Crystal  Space group  Functional  Cell volume V (Z = 2) [Å³]
BaPd2Bi2  P4/nmm  r2SCAN+rVV10  260.6